Computed values

- CaYMn2Si2 (space group P4mm): r2SCAN conventional cell volume (6 atoms) 119.5 Å³
- orthorhombic Gd3Ru8B2C4 (space group Fmmm): PBE+U unit cell volume (Z = 4) 905.8 Å³